Calculations on GaCuYMg (F-43m, #216) with DFT (r2SCAN) yield a theoretical band-gap energy of 0.00 eV.